Simulation summary

monoclinic ZrO2 (P21/c), Cl on O's site next to a vacancy of O | PBE0 | binding energy (positive if they attract) (Cl_O(+1) + v_O(+2) → Cl_O–v_O(+3)): 0.48 eV | binding energy (positive if they attract) (Cl_O(+1) + v_O(+1) → Cl_O–v_O(+2)): 0.28 eV | binding energy (positive if they attract) (Cl_O(+1) + v_O(0) → Cl_O–v_O(+1)): 0.19 eV | binding energy (positive if they attract) (Cl_O(0) + v_O(0) → Cl_O–v_O(0)): 0.36 eV | binding energy (positive if they attract) (Cl_O(0) + v_O(-1) → Cl_O–v_O(-1)): 0.33 eV | binding energy (positive if they attract) (Cl_O(-1) + v_O(-1) → Cl_O–v_O(-2)): 0.30 eV
Na4InRh3O8 (R-3m) | r2SCAN shifted to the HSE06 gap | onset of direct absorption at 1 per μm: 3.44 eV | theoretical onset above band gap: 0.26 eV | onset of direct absorption at 10 per μm: 3.67 eV | direct absorption at 589 nm: 0.00 per μm | efficiency of an ideal solar cell 0.5 μm thick by direct absorption: 1.5 %
Mn7Ni4Al5 (P4mm) | r2SCAN meta-GGA | volume: 12.8 Å³ per atom
Cu3NbS2Te2 (Cmm2) | r2SCAN+rVV10 | theoretical widest gap near the Fermi level: 1.140 eV | theoretical gap between filled and empty levels: 1.140 eV
CaCu2Al (R-3m) | r2SCAN meta-GGA | formation energy: -0.28 eV per atom
Cu6Pb (R-3m) | HSE06 hybrid DFT | volume: 14.1 Å³ per atom
Ba3W2N6 (I4/mmm) | HSE06 hybrid DFT | theoretical band gap: 0.00 eV
FeSbSe (P21/c), -2.4% biaxial strain in the (001) plane | DFT (PBEsol) (remark: doubtful) | hole mass (harmonic mean over directions): 0.706 m_e
NaPuF5 (P-1) | r2SCAN meta-GGA | effective density of valence states at 300 K: 3.6e+20 per cm³ | distance to the next valence band of its spin: 0.22 eV | distance to the valence top of the other spin: 2.05 eV
ZrSi5C6 (R3) | GFN1-xTB (tight binding) (remark: doubtful) | hole mass (harmonic mean over directions): 3.582 m_e
Rb2FeSe2 (Ibam) | HSE06 hybrid DFT | theoretical band gap: 2.85 eV
C3H2Cl3N3 (P21/c) | r2SCAN+rVV10 | mean electron effective mass: 3.70 electron masses
marcasite-type ruthenium ditelluride, N atom occupying a Te lattice site (NTe) | r2SCAN with HSE06 band edges (remark: further charges may be stable) | zero phonon line (electron capture at charge 0): 0.54 eV | relaxation energy (electron capture at charge 0): 0.07 eV | mean phonon energy (electron capture at charge 0): 21 meV | classical barrier to nonradiative capture (electron capture at charge 0): 0.75 eV | emission peak if radiative (electron capture at charge 0): 0.47 eV | emission width at 300 K (electron capture at charge 0): 0.15 eV
Cs4MnBr6 (R-3c) | r2SCAN+U+rVV10 | nearest neighbours (Mn–Br): 2.75 Å | nearest neighbours (Cs–Br): 3.50 Å
TiNb2Fe2Ru2Ga (P-4m2) | DFT (PBEsol) (remark: the magnetic order is undecided) | net magnetic moment: 0.00 μB per atom
Y6SeO12 (R-3), Ca atom occupying an Y lattice site (CaY), in equilibrium with the phases into which the crystal would decompose | r2SCAN with HSE06 band edges | formation energy with Fermi level at valence band top (charge 0): 1.89 eV | formation energy with Fermi level at valence band top (charge -1): 3.12 eV
CuAu2BiSe4 (I-42m) | r2SCAN meta-GGA | density of states within about 0.4 eV of the Fermi level: 0.594 states/eV per atom | highest zone-centre vibration of the computed cell: 193.0 cm⁻¹
Co12Rh3Pt (Imm2) | r2SCAN meta-GGA | shear modulus: 86 GPa | Young's modulus: 229 GPa
Ag4Au (C2/m) | r2SCAN meta-GGA | reflectance (450 nm): 79 % | reflectance (550 nm): 94 % | reflectance (633 nm): 95 % | reflectance (650 nm): 95 %
AgGaS0.2Te1.8 (I-42d), disordered solid solution | r2SCAN+rVV10 | mean nearest neighbour distances (Ag–Te): 2.77 Å | mean nearest neighbour distances (Ag–S): 2.55 Å | mean nearest neighbour distances (Ga–Te): 2.62 Å | mean nearest neighbour distances (Ga–S): 2.34 Å
Ga2VO4 (Imma) | HSE06 hybrid DFT | sizes of the largest moments within atomic spheres (V): 2.16 μB
Rb2ThBr2I4 (C2/m) | TASK (remark: doubtful) | hole mass (harmonic mean over directions): 1.434 m_e
Nb2V3B6 (Cmmm) | r2SCAN meta-GGA | colour CIELAB (L*): 77 | colour CIELAB (a*): 0.00 | colour CIELAB (b*): 3 | colour CIELAB (C*): 3
C6H4Cu2N4S2 (P21/c), free carriers (electrons) | r2SCAN+SOC (remark: The undoped crystal's own electrons and holes change the coefficient by 10 μV/K or more up to 10¹⁹ per cm³ at 900 K, and the second set's often at heavier doping and lower temperature too. Those values, of which some even have their sign reversed, hang on the gap, and on giving electrons and holes the same relaxation time. r2SCAN usually makes a gap too narrow. HSE06 gives these bands a gap of 2.05 eV; The electrons are so heavy that they may hop rather than move in bands, which the calculation assumes) | highest power factor over relaxation time (300 K): 9.5 ×10¹⁰ W/(m K² s) | highest power factor over relaxation time (600 K): 9.8 ×10¹⁰ W/(m K² s) | highest power factor over relaxation time (900 K): 8.2 ×10¹⁰ W/(m K² s)